Compound; Symmetry; Case; Functional; Binding energy shift [eV]; Initial state part of the shift [eV]; Screening part of the shift [eV]
delafossite LaCuO2; R-3m; La 3d core level, reference: fcc lanthanum, in space group 225; DFT-r2SCAN; 0.56; -2.60; 3.16